Computed values

With r²SCAN+rVV10, we obtain for cesium ruthenium antimonide (CsRu2Sb2) (No. 139) a conventional cell volume (10 atoms) of 275.7 Å³. Calculations on intermetallic InAlBi2 (No. 47) with RPBE yield a volume of the unit cell of 118.6 Å³, a number of formula units Z of 1 and a volume per atom of 29.65 Å³. Calculations on Hg4SeTe2S (No. 39) with PBE+D3 yield a volume of the unit cell of 1006 Å³ and a number of formula units Z of 4. Calculations on protactinium antimonide (Pa3Sb4) (No. 220) with DFT-r2SCAN yield a volume of the unit cell of 780.6 Å³ and a number of atoms in the cell of 28. With MS0, we obtain for In2B2N2SbAs (No. 8) a unit cell volume (Z = 2) of 257.8 Å³ and a volume per atom of 16.11 Å³. With DFT-r2SCAN, we obtain for SnO2 (P21) a cell volume V of 266.6 Å³ and a number of atoms in the cell of 12. With LAK, we obtain for aluminum indium gallium arsenide (Al5In3Ga2As10) (No. 6) a unit cell volume of 507.8 Å³, a number of formula units Z of 1 and a volume per atom of 25.39 Å³. Calculations on calcium indium oxide (Ca2In2O5) (No. 62) with DFT-r2SCAN yield a cell volume (36 atoms) of 510.8 Å³. Calculations on WZ aluminium arsenide with AM05 yield a volume of the conventional unit cell of 93.32 Å³ and a number of atoms in the cell of 4. Calculations on Ca4MgCdP2As2 (No. 8) with DFT-PBEsol yield a unit cell volume of 479.0 Å³ and a number of formula units Z of 2. With r²SCAN+rVV10, we obtain for tantalum niobium sulfide (Ta2NbS6) (No. 156) a volume of the unit cell of 176.8 Å³, a number of atoms in the cell of 9 and a volume per atom of 19.64 Å³. Calculations on indium vanadium oxide (In4V2O7) (No. 164) with r²SCAN+rVV10 yield a unit cell volume (Z = 1) of 220.0 Å³. With DFT-PBEsol, we obtain for sodium hafnium molybdenum oxide (Na2HfMoO6) (No. 146) a unit cell volume (hexagonal axes) of 357.2 Å³ and a number of formula units Z of 3. Calculations on VO(OH)2 (oxovanadium(IV) hydroxide) (No. 38) with r²SCAN+rVV10 yield a unit-cell volume (12 atoms) of 99.48 Å³. Calculations on chromium manganese arsenide (CrMnAs2) (No. 58) with SevenNet-l3i5 (machine-learned potential) yield a unit cell volume (8 atoms) of 130.5 Å³ and a volume per atom of 16.31 Å³. With DFT-r2SCAN, we obtain for manganese zinc oxide (MnZn5O6) (No. 8) (remark: not the ground state) a conventional cell volume of 289.2 Å³ and a number of atoms in the cell of 24.